First-principles data

PET-MAD-S 1.6 (machine-learned potential) gives InAl4NAs4 (R3m) a bulk elastic modulus of 76 GPa.
DFT (r2SCAN) predicts that Al2Pt3Ba (#191) has a bulk elastic modulus of 128 GPa.